DFT results

[rVV10] BAs (boron arsenide) [P6₃/mmc, No. 194]: unit cell volume = 75.94 Å³, number of atoms in the cell = 4
[PET-OMAD-S (machine-learned potential)] strontium palladium silicide SrPd₂Si₂ [I4/mmm, No. 139]: unit cell volume (Z = 2) = 180.6 Å³
[PET-OMat-S+D3(BJ) (machine-learned potential)] cadmium zinc sulfide CdZn₃S₄ [Pmm2, No. 25]: volume of the conventional unit cell = 166.0 Å³, number of formula units Z = 1
[optB88-vdW] IBr (iodine monobromide) [Cmcm, No. 63] (remark: doubtful: it relaxed to a cell whose proportions differ from the given one's by over 8%): cell volume V = 305.2 Å³, number of formula units Z = 4
[r2SCAN] Ti2Ni2In [P42/mnm]: volume of the conventional unit cell (20 atoms) = 294.4 Å³
[r2SCAN+D4] LiSb₄Te₄ [P3̄m1, No. 164]: cell volume V (Z = 1) = 271.1 Å³, volume per atom = 30.12 Å³
[PBE] half-Heusler SnAuSc [F4̄3m, No. 216]: unit cell volume = 276.2 Å³, number of formula units Z = 4
[revTPSS] cubic SrTiO3 [Pm-3m]: unit cell volume (Z = 1) = 60.10 Å³, volume per atom = 12.02 Å³